* VSn4Te10 in P-3m1: rVV10 volume of the unit cell 475.5 Å³, number of formula units Z 1, volume per atom 31.70 Å³
* hexagonal-diamond germanium in P6<sub>3</sub>/mmc, No. 194: PW91 volume of the unit cell (4 atoms) 96.47 Å³
* tetragonal Ru<sub>2</sub>IrNi<sub>2</sub>Al<sub>5</sub> in P4mm, No. 99: PET-OMat-S (machine-learned potential) volume of the unit cell (Z = 1) 130.1 Å³
* orthorhombic Ca<sub>5</sub>Ga<sub>2</sub>N<sub>4</sub> in Cmce, No. 64: r2SCAN volume of the unit cell 771.9 Å³, number of atoms in the cell 44